| Compound | Space group | Method | Remark | Result |
|---|---|---|---|---|
| monoclinic Se2S | #5 | r2SCAN+rVV10 and r2SCAN | signs depend on the cell's orientation | piezoelectric coefficient d14 -43.6 pC/N; piezoelectric coefficient d16 141 pC/N; piezoelectric coefficient d21 49.5 pC/N; piezoelectric coefficient d22 -31.1 pC/N; piezoelectric coefficient d23 -3.0 pC/N; piezoelectric coefficient d25 35.9 pC/N |
| triclinic Bi2O2(SO3) | #1 | r2SCAN meta-GGA | signs depend on the cell's orientation | piezoelectric coefficient d31 -2.9 pC/N; piezoelectric coefficient d32 17.2 pC/N; piezoelectric coefficient d33 -22.8 pC/N; piezoelectric coefficient d34 19.8 pC/N; piezoelectric coefficient d35 -12.7 pC/N; piezoelectric coefficient d36 3.4 pC/N |
| monoclinic Ba3SrMg2Si4O14 | #8 | r2SCAN meta-GGA | signs depend on the cell's orientation | piezoelectric coefficient d11 0.1 pC/N; piezoelectric coefficient d12 0.0 pC/N; piezoelectric coefficient d13 0.6 pC/N; piezoelectric coefficient d15 -0.8 pC/N; piezoelectric coefficient d24 2.4 pC/N; piezoelectric coefficient d26 1.3 pC/N |
| cubic ordered Mg0.75Cd0.25Se | #215 | r2SCAN+rVV10 and r2SCAN | signs depend on the cell's orientation | piezoelectric coefficient d14 9.8 pC/N |